DFT results

* Mn2Pt2O7 [Fd-3m], at 300 K: r²SCAN+U frequency at 50% cumulative lattice thermal conductivity for 100 nm grains 93 1/cm, frequency at 90% cumulative lattice thermal conductivity for 100 nm grains 269 1/cm
* Ba2ScCrN4 [P-1]: r2SCAN meta-GGA theoretical density 5.15 g/cm³, energy above the convex hull of competing phases 165 meV per atom, cohesive energy per atom 5.01 eV atom⁻¹, DOS at the Fermi level 0.11 per eV per atom
* ZnSn₂O₅ [Cmcm], Li on the Zn site: r²SCAN with HSE06 band edges E(+/0) - E_VBM 0.80 eV, donor ionization energy (+/0) 1.94 eV, acceptor ionization energy (0/-) 0.88 eV, E_CBM - E(0/-) 1.86 eV
* Pb3Zn3V2PoO14 [P321]: r2SCAN meta-GGA calculated smallest direct gap 2.47 eV, calculated E_g (with SOC) 2.37 eV
* La3Mg3Pt2Cu [P-62m]: r2SCAN meta-GGA temperature coefficient of resistance (TCR) at room temperature 0.35 % per K, resistivity ρ at T = 77 K 9.4 micro-ohm cm, ρ_wire (8 nm, 300 K, best of three axes) 37 micro-ohm cm, current-weighted electron mean free path at room temperature 4.3 nm, transport relaxation time τ_tr (Drude model, 300 K) 8.7 fs, κ_e (Wiedemann–Franz, 300 K) 16 W/m-K
* SrMg5Ir2 [Immm]: r2SCAN meta-GGA stiffness coefficient c11 95.9 GPa, stiffness coefficient c12 39.7 GPa, stiffness coefficient c13 27.2 GPa, stiffness coefficient c22 122 GPa, stiffness coefficient c23 30.0 GPa, stiffness coefficient c33 82.7 GPa
* CaGeSiO₅ [C2/c], Si vacancy: r²SCAN with HSE06 band edges (remark: further charges may be stable) E(3-/4-) - E_VBM 3.55 eV, E_CBM - E(3-/4-) 2.18 eV
* wurtzite-kesterite Cu₂ZnSiS₄, Zn on the Cu site, Wyckoff position 2a at (0.25, 0.33, 0.75), chemical potentials most favourable to the defect: r²SCAN with HSE06 band edges (remark: further charges may be stable) formation energy (charge +1, Fermi level at VBM) -0.63 eV, formation energy (charge -1, Fermi level at VBM) 4.46 eV, formation energy (charge -3, Fermi level at VBM) 11.24 eV
* Hf₂ZrN [Cmmm]: r²SCAN+SOC DOS within ~0.2 eV of E_F 0.418 states/eV per atom, average Fermi velocity 4.200 10⁵ m/s
* PdCuSn2 [P-3m1]: r2SCAN meta-GGA formation energy per atom -0.25 eV atom⁻¹
* ZnTe, migration of the Fe interstitial, zinc-blende, q=0, unpaired electrons: 2: HSE06 hybrid DFT (remark: The search reached its limit of time before it had tried every likely hop, so a lower path is likelier than usual; By HSE06's final energies the form with 4 unpaired electrons is 0.06 eV lower, but its own barrier failed a test; this method missed its lab check) migration barrier in all three dimensions 0.74 eV
* Ti₂WC₂Si [P6̄m2]: PET-MAD-S 1.6 (machine-learned potential) softest optical mode frequency at q = 0 (negative if unstable) 61.48 1/cm
* CaFe₂Ga [Pmma]: r2SCAN meta-GGA (ρλ)_max (worst transport axis) 25.1 ×10⁻¹⁶ Ω m², transport spin polarization 57 %
* TbRu₂Ge₂ [I4/mmm]: r2SCAN meta-GGA R(450 nm) 41 %, R(550 nm) 44 %, R(633 nm) 47 %, R(650 nm) 47 %
* SrAl2PtPb [I4mm]: HSE06 hybrid DFT softest optical mode frequency at q = 0 (negative if unstable) 66.42 1/cm
* CuAl₀.₁In₀.₉Te₂ [I4̄2d], random substitutional alloy: r²SCAN+rVV10 enthalpy of mixing 1.3 meV per atom, ΔH_mix/[x(1 − x)] 0.059 eV per shared site, theoretical density 5.97 g/cm³, relative volume of mixing ΔV_mix/V_Vegard 0.0 %